First-principles data

Ba2FeTaO6 (P4/mmm, #123) by TPSS (remark: not the ground state; doubtful: it includes the strain energy of another functional's geometry) -> formation energy from the elements -2.6 eV atom⁻¹